Simulation summary

crystal	symmetry	case	method	result
Hf5C4O	C2/m	-	r2SCAN meta-GGA	heat of formation -1.5 eV atom⁻¹
(111)-oriented pyrite-type PbO<sub>2</sub> surface	Pa-3	3 O termination above Pb<sub>4</sub>O<sub>2</sub>	r2SCAN meta-GGA	E<sub>surf</sub> 0.9 J/m²
Ba1 H1 Li2 P1	Cmcm	-	r2SCAN meta-GGA	absolute value of eQV_zz/h at the hydrogen nucleus 0.0075 MHz; highest pure quadrupole resonance frequency of hydrogen 0.0065 MHz
wurtzite InP	-	-0.8% [11-20] uniaxial strain	GFN1-xTB (tight binding)	min. optical phonon freq. at Γ (imag. as negative) 45.57 cm^-1